Computed values

At the r²SCAN level, RhMnNb6 (Pm-3, cubic) shows a max. atomic-sphere spin moment m_s of 3.31 Bohr magnetons.
According to r2SCAN+rVV10, PaCuRbTe3 (Cmcm, orthorhombic) has a max. atomic-sphere spin moment m_s of 1.07 Bohr magnetons.
At the r2SCAN+U+rVV10 level, Na6CoBr8 (R-3m) shows a max. atomic-sphere spin moment m_s of 2.70 Bohr magnetons.
According to r2SCAN+rVV10, IrF6 (Pnma) has a max. atomic-sphere spin moment m_s of 1.21 Bohr magnetons and an E(best non-AM order) − E(best AM order) of -2.9 meV per magnetic atom.
According to r²SCAN, SnMn2Sc6 (Immm, orthorhombic) has a max. atomic-sphere spin moment m_s of 3.21 Bohr magnetons.
At the r²SCAN level, V2AsN (P63/mmc, hexagonal) shows a max. atomic-sphere spin moment m_s of 1.03 Bohr magnetons.
At the r²SCAN level, Cr6ScGe6 (Amm2, orthorhombic) shows a max. atomic-sphere spin moment m_s of 2.66 Bohr magnetons.
At the r²SCAN level, IrLi8O6 (R-3, rhombohedral) shows a max. atomic-sphere spin moment m_s of 0.50 Bohr magnetons.
At the r²SCAN level, YCa (P3m1, trigonal) shows a max. atomic-sphere spin moment m_s of 0.47 Bohr magnetons.
According to r²SCAN, Pd9VSc2 (P4/mmm, tetragonal) has a max. atomic-sphere spin moment m_s of 1.60 Bohr magnetons.
According to r2SCAN+U, MoTi4Ba5O15 (Cmmm, orthorhombic) has a max. atomic-sphere spin moment m_s of 1.09 Bohr magnetons.
According to r2SCAN+U, Fe2Ba3O5Br2 (I213, cubic) has a max. atomic-sphere spin moment m_s of 3.66 Bohr magnetons and an E(best non-AM order) − E(best AM order) of -68 meV per magnetic atom.
At the r²SCAN level, Sr2GdOsO6 (C2/m) shows a max. atomic-sphere spin moment m_s of 6.82 Bohr magnetons.
At the r²SCAN level, Mo5MnRh6 (Cmmm) shows a max. atomic-sphere spin moment m_s of 3.64 Bohr magnetons.
At the r²SCAN level, Sc3P (Cmcm) shows a max. atomic-sphere spin moment m_s of 0.28 Bohr magnetons.
According to r²SCAN, Gd2BaSi3O10 (P21/m, monoclinic) has a max. atomic-sphere spin moment m_s of 6.84 Bohr magnetons and an E(best non-AM order) − E(best AM order) of -1.1 meV per magnetic atom.
At the r2SCAN+U+rVV10 level, Mn2PbTl3Cl9 (P-3m1, trigonal) shows a max. atomic-sphere spin moment m_s of 4.41 Bohr magnetons.
According to r2SCAN+U, perovskite SnMnO3 (Pnma, orthorhombic) has a max. atomic-sphere spin moment m_s of 4.20 Bohr magnetons, an avg. spin splitting (VBM − 1 eV to VBM) of 0.018 eV, an average spin splitting in the lowest 1 eV of unoccupied states of 0.002 eV and an E(best non-AM order) − E(best AM order) of 1.5 meV per magnetic atom.
According to r²SCAN, Mn3PdS6 (R-3) has a max. atomic-sphere spin moment m_s of 3.56 Bohr magnetons.
At the r2SCAN+rVV10 level, PaLa3Rb3Se8 (R-3m, rhombohedral) shows a max. atomic-sphere spin moment m_s of 0.97 Bohr magnetons.
According to r²SCAN, Li3MnPtO6 (C2) has a max. atomic-sphere spin moment m_s of 2.45 Bohr magnetons.
According to r2SCAN+U, MnMg2BiO6 (Cmcm, orthorhombic) has a max. atomic-sphere spin moment m_s of 1.49 Bohr magnetons.
At the r²SCAN level, CoCrB (Pnma, orthorhombic) shows a max. atomic-sphere spin moment m_s of 1.94 Bohr magnetons and an E(best non-AM order) − E(best AM order) of -12 meV per magnetic atom.
According to r2SCAN+U, Mn6O5F7 (Amm2, orthorhombic) has a max. atomic-sphere spin moment m_s of 3.60 Bohr magnetons.